First-principles data

With HSE06, we obtain for pyrochlore Y2Ti2O7 (space group Fd-3m) a unit cell volume (Z = 8) of 1020 Å³. Calculations on Ag6Au2TeSe3 (space group #146) with PET-OMat-S (machine-learned potential) yield a volume of the conventional unit cell (hexagonal axes, 36 atoms) of 855.4 Å³. With r²SCAN+SOC, we obtain for Zr3C2N (space group #164) a cell volume of 76.55 Å³, a number of formula units Z of 1 and a volume per atom of 12.76 Å³. With MACE-MPA-0 (machine-learned potential), we obtain for LiGaO2 (space group #194) a unit cell volume (8 atoms) of 90.17 Å³. With PBE, we obtain for Ba2SrTi3O9 (space group #6) a conventional cell volume (15 atoms) of 196.9 Å³ and a volume per atom of 13.13 Å³. With PET-OMAD-S+D3(BJ) (machine-learned potential), we obtain for C3Br6 (space group #2) a cell volume (18 atoms) of 421.2 Å³. Calculations on HgZnGaSb2 (space group #10) with LDA yield a volume of the unit cell (5 atoms) of 120.8 Å³. Calculations on LiLa4CuO8 (space group #65) with PET-MAD-S 1.6 (machine-learned potential) yield a volume of the unit cell of 360.5 Å³, a number of atoms in the cell of 28 and a volume per atom of 12.87 Å³. With MACE-MPA-0 (machine-learned potential), we obtain for Ti2TaAlC2 (space group #156) a volume of the conventional unit cell of 154.4 Å³ and a number of formula units Z of 2. With mBEEF, we obtain for HgS (space group #136) a unit cell volume (Z = 4) of 220.3 Å³. With r²SCAN+rVV10, we obtain for C16H20N2OS (space group P-1) a unit cell volume of 734.4 Å³ and a number of atoms in the cell of 80. With PBEsol, we obtain for V6NiSn (space group Pm-3) a cell volume V of 108.1 Å³ and a number of formula units Z of 1. Calculations on C2CdN2Se2 (space group P21/c) with rVV10 yield a cell volume (Z = 2) of 287.1 Å³ and a volume per atom of 20.51 Å³. With rev-vdW-DF2, we obtain for Hf2ZrSe4Te2 (space group #12) a cell volume of 487.1 Å³ and a number of atoms in the cell of 18. Calculations on Sr3Sc2O5Cl2 (space group #65) with HSE06 yield a volume of the conventional unit cell of 457.4 Å³ and a number of atoms in the cell of 24. Calculations on AuAlTiSe4 (space group #82) with SCAN yield a unit cell volume (Z = 2) of 352.3 Å³.